First-principles data

Zr-Pd-Mn-Al compound Zr₂PdMn₃Al₂ [P3m1, trigonal] by DFT-PBEsol -> cell volume 128.0 Å³, number of formula units Z 1
AgNi2Al [F-43m] by EAM (force field) -> cell volume 225.3 Å³, number of atoms in the cell 16
calcium manganese iodide Ca₂MnI₆ [P-31m, trigonal] by r2SCAN+rVV10 -> cell volume 344.9 Å³, number of formula units Z 1
palladium indium arsenide Pd₃InAs₃ [P6₃/mmc, hexagonal] by r2SCAN+rVV10 -> cell volume (14 atoms) 263.5 Å³, volume per atom 18.82 Å³
thallium lead zirconium sulfide Tl₂PbZrS₄ [C2/c, monoclinic] by DFT-PBE -> cell volume (Z = 4) 846.4 Å³, volume per atom 26.45 Å³
NaAuO2 [Cmcm] by MACE-MPA-0 (machine-learned potential) -> cell volume 254.9 Å³, number of atoms in the cell 16
barium tetrafluoroborate [P422, tetragonal] by DFT (r2SCAN) -> cell volume 165.4 Å³, number of formula units Z 1
Sb₂Ga₂STe₅ [Cm, monoclinic] by DFT-PBEsol -> cell volume 660.1 Å³, number of formula units Z 2
magnesium lead nitride Mg₂PbN [P6₃/mmc, hexagonal] by DFT (r2SCAN) -> cell volume (Z = 2) 140.7 Å³, volume per atom 17.59 Å³
cesium palladium oxide Cs₂PdO₂ [Immm, orthorhombic] by DFT (r2SCAN) -> cell volume (10 atoms) 204.6 Å³
body-centered cubic silver by GFN1-xTB (tight binding) -> cell volume (2 atoms) 38.07 Å³, volume per atom 19.03 Å³
Sc-Rh-Co compound Sc₃RhCo₂ [P4/mmm, tetragonal] by DFT-PBEsol -> cell volume (6 atoms) 90.51 Å³, volume per atom 15.09 Å³
Ca₂TeI₂ [R-3m, rhombohedral] by optB88-vdW -> cell volume (hexagonal axes) 559.0 Å³, number of formula units Z 3
cesium zirconium iodide [Fm-3m, cubic] by DFT-PBEsol -> cell volume (36 atoms) 1533 Å³
thulium monotelluride [I4₁md, tetragonal] by DFT (r2SCAN) -> cell volume (8 atoms) 224.3 Å³
sodium lithium thallium antimonide NaLiTlSb [R3m, rhombohedral] by WC (remark: doubtful: it relaxed to a cell whose proportions differ from the given one's by over 8%) -> cell volume (hexagonal axes) 325.4 Å³, number of atoms in the cell 12, volume per atom 27.12 Å³
ordered Ge₁.₅Si₁.₅N₄ [P-6, hexagonal] by DFT-PBE -> cell volume (14 atoms) 162.6 Å³
Ni7Pd [P-6m2] by DFT (r2SCAN) -> cell volume 89.52 Å³, number of atoms in the cell 8
ordered W₀.₅Mo₀.₅N [Amm2, orthorhombic] by DFT-PBE -> cell volume 328.0 Å³, number of atoms in the cell 32, volume per atom 10.25 Å³
lithium scandium chloride LiScCl₄ [P2/m, monoclinic] by HSE06+D3 -> cell volume 140.6 Å³, number of atoms in the cell 6
Y₈ON [C2, monoclinic] by PET-OMat-S (machine-learned potential) -> cell volume (20 atoms) 580.2 Å³
lanthanum iron carbide LaFeC [Fmmm, orthorhombic] by r2SCAN+rVV10 -> cell volume 403.0 Å³, number of formula units Z 8
LaInF6 [P21/m] by r2SCAN+rVV10 -> cell volume (16 atoms) 231.4 Å³
thallium zinc fluoride TlZnF₃ [Pm-3m, cubic] by DFT (r2SCAN) -> cell volume 70.00 Å³, number of atoms in the cell 5